Simulation summary

| Crystal | Symmetry | Functional | Remark | Result |
|---|---|---|---|---|
| trigonal Mo2SSe3 | P3m1, no. 156 | GFN1-xTB (tight binding) | doubtful: it relaxed to a cell whose proportions differ from the given one's by over 8% | volume of the conventional unit cell 117.7 Å³; number of formula units Z 1 |
| tetragonal Bi2O2Te | I4/mmm, no. 139 | TPSS | - | volume of the conventional unit cell (Z = 2) 203.5 Å³ |
| triclinic TaC2O6 | P-1, no. 2 | r²SCAN+rVV10 | - | volume of the conventional unit cell (18 atoms) 239.6 Å³ |
| orthorhombic Sr2CdSb2 | Cmc21, no. 36 | MS0 | - | volume of the conventional unit cell 681.9 Å³; number of formula units Z 4 |
| orthorhombic SrTiO3 | Amm2, no. 38 | rigid-ion Morse (force field) | doubtful | volume of the conventional unit cell (Z = 2) 120.7 Å³ |
| monoclinic Rb2LaBiTe2S2 | P2/m, no. 10 | DFT-LDA | - | volume of the conventional unit cell 267.0 Å³; number of formula units Z 1 |
| monoclinic Cu2InAlO4 | C2/m, no. 12 | GGA-PBE | - | volume of the conventional unit cell 198.0 Å³; number of atoms in the cell 16 |
| orthorhombic Er6Co2In | Immm, no. 71 | GGA-PBE | - | volume of the conventional unit cell 878.4 Å³; number of formula units Z 4 |